Computed values

compound & space group & method & bulk modulus [GPa] \\
\hline
Zr3Ni8Zn & R3m & r2SCAN & 182 \\
Ni₂Cu₃Zn₂ & P1̄, #2 & r2SCAN & 164 \\
Ca₃Mn₂W₂O₁₂ & P1, #1 & r2SCAN+U & 143 \\
Sr₂Ni₈P & Amm2, #38 & r2SCAN & 119 \\
Rh3Se4 & P-1 & r2SCAN & 108 \\
Ti₂IrPdGa₂ & P6̄m2, #187 & r2SCAN & 158 \\
Ti3Pt2Ga4 & C2/m & r2SCAN & 147 \\
NiGa₄ & Im3̄m, #229 & r2SCAN & 91 \\
Sc₃MgZr₂ & P4/mmm, #123 & r2SCAN & 61 \\
Sc4PS3 & Pm-3m & PET-OMAD-S (machine-learned potential) & 106 \\
Y₃Mg₂RuIr₂Zn & Amm2, #38 & r2SCAN & 102 \\
InCdBiBr₆ & P312, #149 & PET-OMAD-S (machine-learned potential) & 18 \\
Mg3Hf2TiPt6 & I4/mmm & r2SCAN & 171 \\
BaSrSn₂ & Pmc2₁, #26 & r2SCAN & 34 \\
MgAg₂Bi & P4/mmm, #123 & r2SCAN & 66 \\
Nb2CrMn & Fm-3m & HISS & 226 \\
BaTa2V2O11 & R-3m & r2SCAN & 95 \\
SrGaB₂S₅O & P1, #1 & PBEsol & 49 \\
Ru3Pd3Ge2Si & P-6 & PBEsol & 206 \\
LaTi₂CoPd & I4mm, #107 & HSE06 & 105 \\
Mg₂Ga₄Ge & I4/mmm, #139 & r2SCAN+rVV10 & 64 \\
C₁₃H₁₀Cl₂O₃S & P1̄, #2 & r2SCAN+rVV10 & 12 \\
BaCuSn₂ & Cmcm, #63 & r2SCAN+rVV10 & 54 \\
Ba₅P₈ & C2/m, #12 & r2SCAN+rVV10 & 43 \\